Mg2LaAgF8 in I4/mmm by GGA-PBEsol => lowest q = 0 optical phonon frequency ν_opt (minus sign if imaginary) -178.7 cm⁻¹, average electronic part of the relative permittivity 2.625, direction-averaged n(0) 1.620, birefringence (n_e − n_o) 0.014
WMnAl in I4mm, no. 107 by GGA-PBEsol => lowest q = 0 optical phonon frequency ν_opt (minus sign if imaginary) 221.5 cm⁻¹